Calculated properties

Task: estimate the r²SCAN+rVV10 result for the (001) face of CoIr8Rh2 in No. 12 (11.6 Å thin film).
Answer: work function 5.0 eV

Q: What does GGA-PBEsol give for the (110) surface of YSc4 in I4/m (10.4 Å film)?
A: The work function is 3.1 eV.

Task: estimate the r²SCAN+rVV10 result for the (061) face of PdSi2Y in No. 63.
Answer: work function 4.2 eV

Q: What does vdW-DF3-opt1 give for an ultrathin sheet of HfSe6Ti2 in No. 162 (2-layer) (remark: doubtful)?
A: The work function is 5.5 eV.

Task: estimate the r2SCAN meta-GGA result for the (001) surface of CaZn2Si2 in I4/mmm (ending in half a plane of Ca over Si).
Answer: work function 3.4 eV

Task: estimate the DFT-LDA result for the (10-11) face of C8La in No. 191 (6.3 Å thin film).
Answer: work function 2.3 eV

Task: estimate the HISS result for the (110) face of Al5Ni3Pt2 in No. 123 (4.2 Å thin film).
Answer: work function 5.0 eV

Q: What does r2SCAN meta-GGA give for the (0001) face of Ga2NiRh3 in No. 164 (terminated by Ga over Rh)?
A: The work function is 4.7 eV.

Task: estimate the r2SCAN meta-GGA result for the (010) face of B2C6Ca in No. 42.
Answer: work function 2.5 eV

Task: estimate the r²SCAN+rVV10 result for the (021) face of MoTcTi in No. 63.
Answer: work function 3.7 eV

Q: What does r2SCAN meta-GGA give for the (10-11) face of BCuPt2 in No. 194?
A: The work function is 5.2 eV.

Q: What does N12 give for the (001) face of FeNb8 in No. 69 (6.8 Å thin film)?
A: The work function is 4.4 eV.

Task: estimate the r2SCAN meta-GGA result for the (101) face of Cr3NPt in No. 115 (terminated by 0.5 Cr (out of 2 Cr) over CrPtN).
Answer: work function 3.9 eV

Task: estimate the r2SCAN meta-GGA result for a (001)-oriented slab of NiSi2Y2 (thickness: approx. 9 Å, indexing: ordered cell).
Answer: work function 3.0 eV

Q: What does HSE06 hybrid DFT give for the (001) face of LuSn2 in No. 63 (4.3 Å thin film)?
A: The work function is 3.6 eV.

Task: estimate the HSE06 hybrid DFT result for the (100) face of CaNiSi3 in No. 107 (8.1 Å thin film).
Answer: work function 4.1 eV

Q: What does GGA-PBEsol give for the (110) face of zinc-blende boron monophosphide in No. 216 (4.8 Å thin film)?
A: The work function is 5.9 eV.

Task: estimate the r2SCAN meta-GGA result for the (100) face of GaNY3 in No. 221 (terminated by Y2N over YGa).
Answer: work function 3.2 eV

Q: What does HSE06 hybrid DFT give for the (10-10) face of As2Ca6Ni in No. 189 (6.8 Å thin film)?
A: The work function is 2.7 eV.

Q: What does r2SCAN meta-GGA give for the (110) face of palladium monoselenide in No. 84?
A: The work function is 5.5 eV.

Task: estimate the r2SCAN meta-GGA result for the (01-12) face of HfNi3 in No. 166 (terminated by 2 Ni over HfNi).
Answer: work function 4.6 eV

Q: What does r2SCAN meta-GGA give for the (101) face of Ga5HfMn2 in No. 139?
A: The work function is 4.4 eV.

Task: estimate the r²SCAN+SOC result for the (101) surface of Ca5Au4Ge in P4/mmm (10.4 Å film).
Answer: work function 3.3 eV

Q: What does r2SCAN meta-GGA give for the (100) surface of InAu2Sb in Pmmn (4.3 Å film)?
A: The work function is 4.4 eV.